First-principles data

B20 CoSi in P2₁3 by GFN1-xTB (tight binding) => volume of the unit cell 91.99 Å³, number of formula units Z 4
IrCuZnAl in I4̄m2 by HSE06 hybrid DFT => volume of the conventional unit cell (8 atoms) 106.7 Å³
alamosite (PbSiO₃) by AM05 => unit cell volume 918.6 Å³, number of atoms in the cell 60
Li₂Be₂PBi in P4mm by DFT (PBEsol) => unit cell volume 94.43 Å³, number of formula units Z 1
perovskite-type RbNbO3 in Amm2 by r2SCAN meta-GGA => unit cell volume 138.0 Å³, number of formula units Z 2
Rh₂HfSn in P6₃/mmc by r2SCAN meta-GGA => cell volume V 141.7 Å³, number of formula units Z 2
YLaAl₂Si₂ in Imm2 by DFT (PBE) => conventional cell volume 259.4 Å³, number of atoms in the cell 12
BaCo₂F₆ in P3̄1m by DFT (PBEsol) => volume of the unit cell (9 atoms) 137.4 Å³, volume per atom 15.26 Å³